Simulation summary

* Ti3C2 (C2/m): r²SCAN plasma frequency 3.40 eV, rms Fermi velocity 3.57 ×10⁵ m/s, resistivity times mean free path 15.6 ×10⁻¹⁶ Ω m², lowest plasma frequency 2.72 eV, highest plasma frequency 3.71 eV, resistivity times mean free path along best axis 13.3 ×10⁻¹⁶ Ω m²
* Hf1 O7 P2 (Pa$\bar{3}$), holes: r2SCAN + SOC (remark: The holes are so heavy that they may hop rather than move in bands, which the calculation assumes) Seebeck coefficient at 900 K (doping 1e+18 per cm³) 864 μV/K, Seebeck coefficient at 900 K (doping 1e+19 per cm³) 665 μV/K, Seebeck coefficient at 900 K (doping 1e+20 per cm³) 467 μV/K, Seebeck coefficient at 900 K (doping 1e+21 per cm³) 270 μV/K
* Ba2 Mn1 O3 (P$\bar{3}$m1): PBEsol+SOC largest spin moment on one atom 4.440 μB, largest orbital moment on one atom, in size 0.002 μB
* BiC$_{3}$N$_{3}$H$_{6}$S$_{6}$ (P$\bar{1}$): r2SCAN+rVV10 nearest neighbours (N–H) 1.01 Å, nearest neighbours (C–N) 1.32 Å, nearest neighbours (C–S) 1.70 Å, nearest neighbours (Bi–S) 2.69 Å
* Ti5NbIr6 (Immm): SevenNet-l3i5 (machine-learned potential) bulk modulus 233 GPa
* LuCo2CmO6 (Pmc21): r2SCAN+U nearest neighbours (Co–O) 1.90 Å, nearest neighbours (Lu–O) 2.21 Å, nearest neighbours (Cm–O) 2.29 Å
* Al3 Co4 Ge1 (Im$\bar{3}$m): r²SCAN shear modulus 117 GPa, Young's modulus 291 GPa
* Ca2Ag2In (C2/c): r²SCAN field gradient Vzz (In) -2.50 ×10²¹ V/m², field gradient's asymmetry (In) 0.80, quadrupole coupling size (In) 46.6 MHz, highest NQR line (In) 7.35 MHz